Crystal & Symmetry & Case & Theory & Remark & Result \\
\hline
ZrGeTe₄ & #36 & V_Ge center & r2SCAN+rVV10 with HSE06 band edges & - & zero phonon line (hole capture at charge -1) 0.49 eV; relaxation energy (hole capture at charge -1) 0.34 eV; mean phonon energy (hole capture at charge -1) 8 meV; lower bound on the Huang Rhys factor (hole capture at charge -1) 44.3; classical barrier to nonradiative capture (hole capture at charge -1) 0.02 eV \\
lanthanum aluminum sulfide (LaAlS₃) & #33 & - & r2SCAN & - & mean Bader charge (La) 1.99 e; mean Bader charge (Al) 2.35 e; mean Bader charge (S) -1.45 e \\
Li₂HgSiSe₂Te₂ & #42 & under +2.4% shear between [010] and [100] & HSE06 & - & mean distance to the nearest neighbour 2.464 Å; shortest distance from Hg to its first shell of neighbours 2.785 Å; longest distance from Hg to its first shell of neighbours 2.820 Å \\
rubidium potassium holmium fluoride (Rb₂KHoF₆) & #14 & - & r2SCAN & - & electron density of states mass 0.53 m_e; effective density of conduction states at 300 K 9.8e+18 per cm³; distance to the next conduction band 1.78 eV; hole mass 47 m_e; hole density of states mass 32 m_e; effective density of valence states at 300 K 4.6e+21 per cm³ \\
Fe₂S₃N & #6 & - & r2SCAN & - & calculated band gap 0.0 eV \\
intermetallic Ti₂Ag & #139 & uniaxial [001] strain of -2.25%, laterally clamped & PBEsol & - & density of states within about 0.2 eV of the Fermi level 0.637 states/eV per atom; mean Fermi velocity 3.471 10⁵ m/s \\
strontium manganese silicide (SrMnSi) & #129 & - & r2SCAN & - & magnetic moment 0.8 μB/atom \\
Ba2MgPd3Sb4 & P-4m2 & - & r2SCAN+rVV10 & - & states at the Fermi level per eV per atom of its element (Ba 5d) 0.24; states at the Fermi level per eV per atom of its element (Pd 4d) 0.29; states at the Fermi level per eV per atom of its element (Sb 5s) 0.024; states at the Fermi level per eV per atom of its element (Sb 5p) 0.42 \\
YF₃(010) (Pnma)/BN(110) (F4̄3m) & - & - & r2SCAN+rVV10 & - & work of separation 1.16 J/m²; shortest distance across 1.54 Å; interface dipole -1.06 eV \\
intermetallic ZrGaMg₂ & #139 & - & PET-OMAD-S (machine-learned potential) & - & lowest optical phonon at the zone centre (negative if imaginary) 65.97 cm⁻¹ \\
Tl2PaW3O12 & R-3m & - & r2SCAN & - & nearest neighbours (W–O) 1.91 Å; nearest neighbours (Pa–O) 2.18 Å; nearest neighbours (Tl–O) 2.79 Å \\
Sn6TeSe2S3 & C2/m & - & r2SCAN+rVV10 & - & shear modulus 20.5 GPa; Young's modulus 52.3 GPa; Poisson ratio 0.28; density 5.66 g/cm³; hydrostatic bulk modulus 37.8 GPa; universal anisotropy index 2.4 \\
cadmium gold silicide (Cd₂Au₃Si) & #166 & at the lattice parameters of Cd₂Ni₃Si & r2SCAN & - & lowest optical phonon at the zone centre (negative if imaginary) -82.92 cm⁻¹ \\
zinc iron oxide (Zn₃FeO₄) & #38 & - & HSE06 & - & sizes of the largest moments within atomic spheres (Fe) 3.30 μB \\
intermetallic Sr₅In₂Bi₆ & #55 & - & r2SCAN+rVV10 & - & calculated band gap 0.0 eV \\
RbGaBrCl₂ & #1 & - & PBEsol & - & formation energy -1.5 eV/atom \\
IrCo5Al6 & C2/m & Cu substituting for Co (site 1 of 3), 1 in 15 & r2SCAN & - & substitution energy 1.0 eV \\
zirconium rhodium nitride (Zr₆Rh₂N) & #12 & - & r2SCAN & - & mean Bader basin volume (Zr) 17.4 Å³; mean Bader basin volume (Rh) 26.2 Å³; mean Bader basin volume (N) 12.5 Å³ \\
MgAgAs-type ErPdSb & - & - & r2SCAN & - & mean on site force constant (Er) 131 N/m; mean on site force constant (Pd) 101 N/m; mean on site force constant (Sb) 131 N/m \\
intermetallic Ca₂Pd₃Pt & #166 & - & r2SCAN & - & interband ε2 (0.5 eV) 42; interband ε2 (0.75 eV) 45; interband ε2 (1 eV) 28; interband ε2 (1.25 eV) 32; interband ε2 (1.5 eV) 34; interband ε2 (2 eV) 14 \\
intermetallic Pd₂Au₃Bi₄ & #12 & - & r2SCAN & - & interband ε2 (0.5 eV) 70; interband ε2 (0.75 eV) 51; interband ε2 (1 eV) 39; interband ε2 (1.25 eV) 31; interband ε2 (1.5 eV) 30; interband ε2 (2 eV) 23 \\
intermetallic Ba₆Ag₅Bi & #71 & - & r2SCAN & - & mean Bader charge (Ba) 1.17 e; mean Bader charge (Ag) -1.09 e; mean Bader charge (Bi) -1.58 e \\
SrRh₂GeAs & #107 & - & r2SCAN & - & interband ε2 (3 eV) 11; interband ε2 (5 eV) 6.3 \\
Cu₂HgSiTe₂Se₂ & #5 & (110) slab, top layer half a layer of Hg, then Te, from the bulk band edges & r2SCAN+rVV10 & - & surface ionization energy 4.6 eV \\
La2CoGaSn & P4/mmm & - & r2SCAN & - & electrons per atom (filled shells, Sn 5p) 2.9; band centre from the Fermi level (filled shells, Sn 5p) -1.28 eV \\
CsRbAl2F8 & R-3 & - & r2SCAN shifted to the HSE06 gap & - & onset of direct absorption at 1 per μm 9.49 eV; calculated onset above band gap 0.52 eV; onset of direct absorption at 10 per μm 9.99 eV; direct absorption at 589 nm 0.00 per μm; efficiency of an ideal solar cell 0.5 μm thick by direct absorption 0.0 % \\
barium tin antimonide (Ba₂SnSb₂) & #36 & - & r2SCAN+rVV10 & - & energy above hull 3 meV/atom; cohesive energy 3.70 eV/atom; density 5.58 g/cm³; formation energy with spin-orbit coupling -0.997 eV/atom \\
Cd₆Te₅Se & #8 & - & r2SCAN0 & - & energy of mixing from CdSe and CdTe in the R3m structure 8.847 meV/atom \\
intermetallic CaAuInGa & #12 & - & WC & doubtful: it includes the strain energy of another functional's geometry & formation energy -0.6 eV/atom \\
indium titanium niobium oxide (InTiNbO₆) & #163 & - & r2SCAN & - & electron density of states mass 1.6 m_e; effective density of conduction states at 300 K 5e+19 per cm³; distance to the next conduction band 0.38 eV; hole mass 2.2 m_e; hole density of states mass 8.6 m_e; effective density of valence states at 300 K 6.3e+20 per cm³ \\
C₄H₁₂N₁₄O₂ & #14 & - & r2SCAN+rVV10 & - & elastic constant (C11) 22.2 GPa; elastic constant (C12) 11.5 GPa; elastic constant (C13) 10.0 GPa; elastic constant (C22) 40.2 GPa; elastic constant (C23) 25.0 GPa; elastic constant (C33) 43.7 GPa \\
V2O5 & Cc & Mo on V's site, site 4a at 0.2 0.27 0.71 & HSE06 & further charges may be stable & transition level above valence band (+1/0) 2.60 eV; transition level below conduction band (+1/0) 0.38 eV \\